When CuAu-ordered InGaSb2 is calculated with r2SCANh (remark: doubtful: it includes the strain energy of another functional's geometry), the energy of mixing from GaSb and InSb in the F-43m structure is 18.11 meV/atom.